1. TmIr2 (Fd-3m), (311) surface, ending in half a plane of Ir over Tm: r2SCAN meta-GGA electron work function 4.13 eV
2. orthorhombic rhodium phosphate (RhPO₄) (No. 63), (112) face: r2SCAN meta-GGA electron work function 7.05 eV
3. tetragonal AuTh₂ (No. 140), (110) face, top layer 2 Th, then Th: r2SCAN meta-GGA electron work function 2.91 eV
4. orthorhombic Ni₄SnY (No. 65), (131) face, no spin: r2SCAN meta-GGA electron work function 4.21 eV
5. AgCuAu2Sn2 (Immm), (100) surface, 6.0 Å film: DFT (PBEsol) electron work function 4.52 eV
6. Au2Al (Pnma), (001) surface, ending in Au over Au and Al: r2SCAN meta-GGA electron work function 4.89 eV
7. tetragonal CoRuSc₂ (No. 123), (110) face, 4.4 Å film: r2SCAN meta-GGA electron work function 3.54 eV
8. tetragonal BGeTa₄ (No. 124), (102) face: r2SCAN meta-GGA electron work function 4.25 eV
9. tetragonal Ba₂Sb (No. 139), (110) face, top layer half a layer of Ba, then BaSb: r2SCAN+rVV10 electron work function 1.96 eV
10. rhombohedral Hf₃O (No. 167), (011̄2) face: r2SCAN meta-GGA electron work function 3.75 eV
11. hexagonal Ir₂RuSi₂ (No. 187), (112̄3) face: r2SCAN meta-GGA electron work function 4.85 eV
12. orthorhombic N₂TaY (No. 62), (100) face, top layer YTa, then N: r2SCAN meta-GGA electron work function 3.80 eV